First-principles data

| Compound | Space group | System | Functional | Remark | Result | experiment |
|---|---|---|---|---|---|---|
| Cmcm NiB(010) on Fm-3m K2Pt(110) | - | - | r2SCAN+rVV10 | this method failed a lab check: work of separation | work of separation 1.50 J/m² | - |
| Pd8Ge | #139 | - | DFT-r2SCAN | - | permittivity at 633 nm (ε1) -12; permittivity at 633 nm (ε2) 20 | - |
| SnYTe3 | #12 | - | r2SCAN+rVV10 | - | volume 33 Å³ per atom | - |
| C2H10Ga2Ge4N2O12 | #2 | - | r2SCAN+rVV10 | - | electrons per atom (filled shells, C 2p) 2.9; band centre from the valence band top (filled shells, C 2p) -4.22 eV; electrons per atom (filled shells, O 2p) 5.0; band centre from the valence band top (filled shells, O 2p) -1.75 eV | - |
| NaLi2MoO3F3 | R3 | - | DFT-PBEsol | - | shear modulus (Hill average) 30.28 GPa; Young's modulus (Hill average) 76.49 GPa; elastic constant C11 98.77 GPa; elastic constant C12 34.09 GPa; elastic constant C13 28.76 GPa; elastic constant C33 103.2 GPa | - |
| InSc2YN4 | #8 | - | DFT-PBEsol | without LO-TO splitting | highest zone-center phonon frequency 599 cm⁻¹ | - |
| CoSrF4 | #40 | - | r2SCAN+U | - | distance to the next valence band of its spin 0.00 eV | - |
| Li5SbSe4 | #71 | - | DFT-r2SCAN | - | distance to the next valence band 1.34 eV | - |
| KRbC2 | #62 | - | DFT-r2SCAN | - | formation energy 0.2 eV per atom | - |
| silver indium selenide (AgInSe2) | #31 | - | SCAN+rVV10 | - | theoretical band gap 0.0 eV | AgInSe2 (I-42d): band gap 1.18 eV |
| AlIn3Sb4 | #215 | Mg_Al defect, under the most favorable growth conditions for the defect | r2SCAN+rVV10 with HSE06 band edges | - | formation energy with Fermi level in mid gap 0.21 eV | - |
| Au2Cs4HCl | #10 | - | DFT-PBEsol | - | bulk modulus 11 GPa | - |
| GaPt6Zr | #123 | - | DFT-r2SCAN | - | resistivity times mean free path along worst axis 17.1 ×10⁻¹⁶ Ω m² | - |
| Pd4Pt3Zn | C2/m | - | DFT-r2SCAN | - | resistivity times mean free path along worst axis 12.6 ×10⁻¹⁶ Ω m²; spin polarisation of current 17 % | - |
| Hg2SiSe4 | Pc | - | r2SCAN+rVV10 | - | bulk modulus 38 GPa | - |
| LaNi2As2 | I4/mmm | -1.5% biaxial strain in the (001) plane | DFT-PBEsol | - | volume 17 Å³ per atom | - |
| tetragonal Na3SbS4 | P-421c | - | r2SCAN shifted to the HSE06 gap | - | onset of direct absorption at 1 per μm 3.52 eV; theoretical onset above band gap 0.40 eV; onset of direct absorption at 10 per μm 3.75 eV; direct absorption at 589 nm 0.00 per μm; efficiency of an ideal solar cell 0.5 μm thick by direct absorption 1.5 % | - |
| C8H9NO6 | #7 | - | r2SCAN+SOC | - | valence spin splitting 0.00 meV; conduction spin splitting 0.00 meV | - |
| Nb4Sr3BaO12 | #123 | - | DFT-r2SCAN | - | mean Bader basin volume (Ba) 21.1 Å³; mean Bader basin volume (Sr) 16.6 Å³; mean Bader basin volume (Nb) 9.8 Å³; mean Bader basin volume (O) 13.0 Å³ | - |
| Sn3MgO4 | #38 | - | DFT-HSE06 | - | theoretical band gap 1.5 eV | - |
| Al–Si–O glass (25 at.% Al, 12.5 at.% Si and 62.5 at.% O) | - | holes trapped by the film itself, site average | DFT-HSE06 | this method missed its lab check; a learned potential made the glass; HSE06 spreads holes too much in silica; only 3 of 6 sites gave a value | vertical level above valence band (charge +2 to +1) 5.04 eV; vertical level below conduction band (charge +2 to +1) 0.75 eV | - |
| Cs2GeF6 | Fm-3m | - | DFT-r2SCAN | - | lattice constant a 8.983 Å; density 4.145 g/cm³; mean distance to the nearest neighbour 2.118 Å | a = 9.01 Å (K2PtCl6 type (J1_1)), density 4.1 g/cm³ (298 K) |
| CuNd2BaO5 | #127 | r2SCAN+rVV10 optimized structure | DFT-HSE06 | on the structure from r²SCAN+rVV10, of the electrons alone, at long wavelengths | refractive index 2.11; birefringence 0.0228 | - |
| Cs3Sc3NpSe8 | R-3m | - | r2SCAN+rVV10 | - | field gradient Vzz (Cs) -14.7 ×10²¹ V/m²; field gradient's asymmetry (Cs) 0.61; quadrupole coupling size (Cs) 1.22 MHz; highest NQR line (Cs) 0.251 MHz; field gradient Vzz (Sc) -0.29 ×10²¹ V/m²; field gradient's asymmetry (Sc) 0.48 | - |
| InTi3O | #63 | - | r2SCAN+rVV10 | - | shear modulus 67 GPa; Young's modulus 174 GPa | - |
| Rh8V | #139 | - | DFT-r2SCAN | - | formation energy -0.2 eV per atom | - |
| Na3Ga(HPO4)(PO4)(OH) | C2/m | - | DFT-r2SCAN | - | electron mass (along b) 0.48 m_e; electron mass (at 30° from c) 0.50 m_e; electron mass (at 10° from [101]) 0.53 m_e | - |
| Al3MnY2 | #166 | - | DFT-r2SCAN | - | surface energy of the lowest termination of the easiest face 1.17 J/m²; work function of the lowest termination of the easiest face 3.17 eV | - |
| monoclinic gallium(III) oxide | - | Ti_Ga-Li_Ga pair | DFT-r2SCAN | - | transition level above valence band (+2/+1) -0.30 eV; transition level above valence band (+1/0) 0.26 eV; transition level above valence band (0/-1) 0.44 eV | - |
| UBa2LiO4N | #123 | - | DFT-r2SCAN | - | formation energy -2.7 eV per atom | - |
| Ti4Y2Ba6O17 | #194 | - | r2SCAN+SOC | - | valence spin splitting 0.00 meV; valence spin splitting coefficient α 0.00 eV Å; conduction spin splitting 0.00 meV; conduction spin splitting coefficient α 0.00 eV Å | - |
| SnIn8La2 | #123 | - | DFT-r2SCAN | - | absorption of a small sphere in water (400 to 700 nm) 14 μm²/μm³; absorption of a small sphere in water (700 to 1350 nm) 3.0 μm²/μm³ | - |